Compound	Space group	Functional	Result
Ba3Au2Hg2As4	P-3m1	r²SCAN	unit cell volume (Z = 1) 305.0 Å³
InAl	Pm-3m, no. 221	r²SCAN	unit-cell volume 43.32 Å³; number of formula units Z 1
Mn2Ni3Ga	C2/m	r²SCAN	unit cell volume (Z = 2) 145.7 Å³
PaLuO4	P42/mmc, no. 131	HSE06	unit-cell volume 299.0 Å³; number of formula units Z 4
Sc2N	P63mc, no. 186	r²SCAN	volume of the conventional unit cell (6 atoms) 96.39 Å³; volume per atom 16.07 Å³
Zn2CdMg2S5	R3m, no. 160	LDA	unit cell volume (hexagonal axes) 637.0 Å³; number of formula units Z 3
AuPdTi2	P4/mmm, no. 123	r²SCAN	conventional cell volume 64.60 Å³; number of atoms in the cell 4
Nd7B8C8Te2SeS2	P1, no. 1	r2SCAN+rVV10	cell volume V (56 atoms) 853.4 Å³
AuFe4Ti5	P4/mmm, no. 123	TM	conventional cell volume (Z = 1) 134.2 Å³; volume per atom 13.42 Å³
Pb2SrCl6	P31m, no. 157	r2SCAN+rVV10	volume of the conventional unit cell 228.3 Å³; number of formula units Z 1
LuYCl2Br4	C2, no. 5	HSE06+D3	unit cell volume (16 atoms) 559.4 Å³
C2Si	P3m1	PET-OMat-S (machine-learned potential)	unit cell volume (6 atoms) 54.00 Å³